rhombohedral lead niobate [R3, rhombohedral]
functional: r2SCAN
calculated least direct gap with spin-orbit coupling: 3.18 eV

orthorhombic Sb2Sr2Zn [Ibam, orthorhombic]
functional: r2SCAN+rVV10
elastic constant (C44): 17.5 GPa
elastic constant (C55): 25.0 GPa
elastic constant (C66): 21.4 GPa

Al3Sc(111) on SiC(11−20) (4H structure)
functional: r2SCAN+rVV10
remark: this method failed its lab check
work of separation: 2.75 J/m²
work of adhesion (at most twice the metal's surface energy): 2.75 J/m²
contact angle: 34 degrees

monoclinic barium tungsten oxide [P21/m, monoclinic]
functional: r2SCAN
elastic constant (C44): 37.3 GPa
elastic constant (C55): 38.5 GPa
elastic constant (C66): 87.9 GPa
elastic constant (C15): -5.8 GPa
elastic constant (C25): 7.8 GPa
elastic constant (C35): -0.7 GPa

rhombohedral CS14 [R-3m, rhombohedral]
functional: r2SCANh
calculated smallest direct gap: 3.596 eV

trigonal Br6CoHf [P-31c, trigonal]
functional: r2SCAN+U+rVV10
mean electron mass: 16.00 m_e

rhombohedral ILa5Se4 [R-3m, rhombohedral]
functional: r2SCAN
density: 6.36 g/cm³
energy above competing phases: 30 meV/atom
cohesive energy: 5.14 eV/atom
states at Fermi level: 0.56 per eV per atom

Ga3AlBAs5 [R3m]
functional: PET-OMAD-S (machine-learned potential)
remark: without LO-TO splitting
top optical phonon: 621 cm-1

rhombohedral F6IrTl [R-3, rhombohedral]
functional: r2SCAN
electrons per atom (filled shells, Tl 6s): 1.9
band centre from the valence band top (filled shells, Tl 6s): -2.32 eV
electrons per atom (filled shells, Tl 6p): 0.3
band centre from the valence band top (filled shells, Tl 6p): -4.50 eV
electrons per atom (filled shells, Ir 5d): 6.1
band centre from the valence band top (filled shells, Ir 5d): -4.79 eV

tetragonal As4CdMgSi2 [I-4, tetragonal], V_As, defect formation energy minimized over growth conditions
functional: r2SCAN with HSE06 band edges
formation energy with Fermi level at valence band top (charge -3): 7.52 eV

triclinic Ac2Ge2O7 [P-1, triclinic], (010)-oriented surface
functional: r2SCAN
surface energy: 0.8 J/m2

B2 RhAl [Pm-3m]
functional: r2SCAN
volume: 13 Å³/atom